Calculated properties

[HSE] monoclinic HfO2 in P21/c, Lu on Hf's site next to Lu on Hf's site (remark: the host may rearrange around Lu_Hf–Lu_Hf(+1); a lower state of Lu_Hf–Lu_Hf(+1) may be missing): net spin moment (charge +1) = 1 μB